First-principles data

Calculations on CaMg5Ta2O2N6 in Pc with DFT-r2SCAN yield a static k value of 27.5.

Calculations on rhombohedral BiCsF6Na2 in R3 with DFT-PBEsol yield a static k value of 7.4.

Calculations on AgGaGeO4 in R3c with DFT-r2SCAN yield a static k value of 4.9.

With r²SCAN and r²SCAN+rVV10, we obtain for lucabindiite (As4ClKO6) a static k value of 11.7.

With DFT-PBEsol, we obtain for LiBaH3 in Pm-3m a static k value of 13.9.

Calculations on rhombohedral BiGdO3 in R-3 with r²SCAN and HSE06 yield a static k value of 26.7.

Calculations on trigonal ordered Ge0.125Si0.875O2 in P3_121 with DFT-HSE06 yield a static k value of 4.5.

With DFT-r2SCAN, we obtain for rhombohedral diindium trioxide in R-3 (under +1.5% shear between [11-20] and [1-100]) a static k value of 11.3.